Computed values

Compound, Method, Remark, Electronic permittivity of the film along the normal
trigonal Mg(OH)₂ (0001) deposited on cubic CoSi₂ (111), r²SCAN+rVV10, this method missed its lab check, 2.55